Calculated properties

r²SCAN gives Ba5Pt2In (space group Immm, orthorhombic) an unscreened free-carrier plasma energy ħω_p of 2.40 eV, an unscreened plasma energy (minimum over polarisation directions) of 2.16 eV, an energy of the lowest plasmon mode of 2.63 eV, a transparency window width above the plasmon energy of 0.00 eV, a plasmonic quality factor −ε_1/ε_2 at 633 nm of 0.39 and a solar absorptance α_s (opaque) of 49 %.

r²SCAN gives Sc4Al3Ge (space group Pmm2) an unscreened free-carrier plasma energy ħω_p of 3.09 eV, an unscreened plasma energy (minimum over polarisation directions) of 2.44 eV, an energy of the lowest plasmon mode of 14.43 eV, a solar absorptance α_s (opaque) of 48 %, a visible transmittance T_vis at a film thickness of 10 nm of 35 % and a width of the hyperbolic frequency range of 0.00 eV.

r²SCAN gives CaRu2GeSi (space group I4mm) an unscreened free-carrier plasma energy ħω_p of 2.96 eV, an unscreened plasma energy (minimum over polarisation directions) of 2.04 eV, an energy of the lowest plasmon mode of 19.23 eV, a solar absorptance α_s (opaque) of 50 %, a visible transmittance T_vis at a film thickness of 10 nm of 32 % and a width of the hyperbolic frequency range of 0.00 eV.

r²SCAN predicts that ZrCrCo4 (space group F-43m) has an unscreened free-carrier plasma energy ħω_p of 3.56 eV, an energy of the lowest plasmon mode of 9.56 eV, a solar absorptance α_s (opaque) of 38 %, a visible transmittance T_vis at a film thickness of 10 nm of 17 % and a mean imaginary dielectric constant ε₂ due to interband transitions at wavelengths of 800 to 2500 nm of 45.

r²SCAN gives Cu2Ag3Au2 (space group Cmmm, orthorhombic) an unscreened free-carrier plasma energy ħω_p of 7.39 eV, an unscreened plasma energy (minimum over polarisation directions) of 6.79 eV, a plasmonic quality factor −ε_1/ε_2 at 633 nm of 2.0, a solar absorptance α_s (opaque) of 21 %, a visible transmittance T_vis at a film thickness of 10 nm of 43 % and a width of the hyperbolic frequency range of 0.00 eV.

r²SCAN gives Ca8Al (space group I4/mmm) an unscreened free-carrier plasma energy ħω_p of 2.95 eV, an unscreened plasma energy (minimum over polarisation directions) of 2.86 eV, an energy of the lowest plasmon mode of 9.21 eV, a plasmonic quality factor −ε_1/ε_2 at 633 nm of 1.5, a solar absorptance α_s (opaque) of 31 % and a visible transmittance T_vis at a film thickness of 10 nm of 55 %.

r²SCAN predicts that Sc3Ag4Ge2Si2 (space group Immm, orthorhombic) has an unscreened free-carrier plasma energy ħω_p of 2.90 eV, an unscreened plasma energy (minimum over polarisation directions) of 1.96 eV, an energy of the lowest plasmon mode of 14.48 eV, a solar absorptance α_s (opaque) of 49 %, a visible transmittance T_vis at a film thickness of 10 nm of 21 % and a width of the hyperbolic frequency range of 0.00 eV.

r²SCAN gives MgNiIn (space group P21/m, monoclinic) an unscreened free-carrier plasma energy ħω_p of 4.83 eV, an unscreened plasma energy (minimum over polarisation directions) of 3.91 eV, an energy of the lowest plasmon mode of 12.15 eV, a plasmonic quality factor −ε_1/ε_2 at 633 nm of 0.16, a solar absorptance α_s (opaque) of 41 % and a visible transmittance T_vis at a film thickness of 10 nm of 32 %.

r²SCAN predicts that MnZn2 (space group I4/mmm, tetragonal) has an unscreened free-carrier plasma energy ħω_p of 7.52 eV, an energy of the lowest plasmon mode of 13.59 eV, a plasmonic quality factor −ε_1/ε_2 at 633 nm of 0.44, a solar absorptance α_s (opaque) of 32 %, a visible transmittance T_vis at a film thickness of 10 nm of 27 % and a width of the hyperbolic frequency range of 0.00 eV.

r²SCAN gives Co3RuAl4 (space group P4/mmm, tetragonal) an unscreened free-carrier plasma energy ħω_p of 4.07 eV, a solar absorptance α_s (opaque) of 45 %, a visible transmittance T_vis at a film thickness of 10 nm of 31 % and a mean imaginary dielectric constant ε₂ due to interband transitions at wavelengths of 800 to 2500 nm of 28.

r²SCAN gives LaAu4Al8Ge (space group I4/mmm, tetragonal) an unscreened free-carrier plasma energy ħω_p of 4.30 eV, an unscreened plasma energy (minimum over polarisation directions) of 3.20 eV, an energy of the lowest plasmon mode of 15.13 eV, a solar absorptance α_s (opaque) of 42 %, a visible transmittance T_vis at a film thickness of 10 nm of 30 % and a width of the hyperbolic frequency range of 0.00 eV.

r²SCAN predicts that Nb2IrSi2 (space group P4/mbm) has an unscreened free-carrier plasma energy ħω_p of 2.85 eV, an unscreened plasma energy (minimum over polarisation directions) of 2.66 eV, an energy of the lowest plasmon mode of 21.19 eV, a solar absorptance α_s (opaque) of 49 %, a visible transmittance T_vis at a film thickness of 10 nm of 20 % and a width of the hyperbolic frequency range of 0.00 eV.

r²SCAN predicts that LaCu8Al4 (space group I4/mmm, tetragonal) has an unscreened free-carrier plasma energy ħω_p of 4.54 eV, an unscreened plasma energy (minimum over polarisation directions) of 4.43 eV, an energy of the lowest plasmon mode of 14.09 eV, a plasmonic quality factor −ε_1/ε_2 at 633 nm of 0.49, a solar absorptance α_s (opaque) of 33 % and a visible transmittance T_vis at a film thickness of 10 nm of 26 %.

r²SCAN gives HfZr2In3 (space group Cmmm) an unscreened free-carrier plasma energy ħω_p of 4.86 eV, an unscreened plasma energy (minimum over polarisation directions) of 4.08 eV, an energy of the lowest plasmon mode of 14.65 eV, a solar absorptance α_s (opaque) of 47 %, a visible transmittance T_vis at a film thickness of 10 nm of 29 % and a width of the hyperbolic frequency range of 0.00 eV.

r²SCAN predicts that UPuRuPd (space group F-43m) has an unscreened free-carrier plasma energy ħω_p of 1.38 eV, an energy of the lowest plasmon mode of 14.07 eV, a plasmonic quality factor −ε_1/ε_2 at 633 nm of 0.02, a solar absorptance α_s (opaque) of 34 %, a visible transmittance T_vis at a film thickness of 10 nm of 10 % and a mean imaginary dielectric constant ε₂ due to interband transitions at wavelengths of 800 to 2500 nm of 65.

r²SCAN predicts that LaY2Au2Zn2Si4 (space group Immm, orthorhombic) has an unscreened free-carrier plasma energy ħω_p of 3.83 eV, an unscreened plasma energy (minimum over polarisation directions) of 3.70 eV, an energy of the lowest plasmon mode of 14.57 eV, a solar absorptance α_s (opaque) of 48 %, a visible transmittance T_vis at a film thickness of 10 nm of 26 % and a width of the hyperbolic frequency range of 0.00 eV.